{"formula": "Nb₃Al₂N (niobium aluminum nitride)", "sg": "P4₁32, no. 213", "xc": "r2SCAN", "proportion of the positive part of the thermal expansion coefficient α at 300 K cancelled by phonons with Grüneisen parameter γ < 0, from the r2SCAN functional [%]": 0.00, "r2SCAN full-QHA average linear CTE at 300 K [ppm/K]": 6.9}